Calculated properties

| Formula | Symmetry | Method | Result |
|---|---|---|---|
| Zr4CuC2S | #187 | r2SCAN | nearest neighbours (Zr–C) 2.32 Å; nearest neighbours (Zr–S) 2.67 Å; nearest neighbours (Zr–Cu) 2.83 Å |
| C9H5CrFO3 | #14 | r2SCAN+rVV10 | nearest neighbours (H–C) 1.08 Å; nearest neighbours (C–O) 1.16 Å; nearest neighbours (C–F) 1.34 Å; nearest neighbours (Cr–C) 1.81 Å |
| Ca2Rh4ZnGa3 | #115 | r2SCAN | nearest neighbours (Rh–Ga) 2.45 Å; nearest neighbours (Rh–Zn) 2.47 Å; nearest neighbours (Ca–Rh) 3.19 Å |
| BaGeWO6 | #163 | r2SCAN | nearest neighbours (Ge–O) 1.90 Å; nearest neighbours (W–O) 1.92 Å; nearest neighbours (Ba–O) 2.71 Å |
| BiInS | #62 | r2SCAN+rVV10 | nearest neighbours (In–S) 2.53 Å; nearest neighbours (Bi–In) 2.87 Å |
| WCrSi4 | #123 | r2SCAN | nearest neighbours (Si–Si) 2.40 Å; nearest neighbours (Cr–Si) 2.50 Å; nearest neighbours (W–Si) 2.59 Å |
| Cu3TeS2 | #12 | r2SCAN | nearest neighbours (Cu–S) 2.22 Å; nearest neighbours (Cu–Te) 2.57 Å |
| Mg8Cu2Zn | #71 | r2SCAN | nearest neighbours (Mg–Cu) 2.74 Å; nearest neighbours (Mg–Mg) 2.85 Å; nearest neighbours (Mg–Zn) 2.87 Å |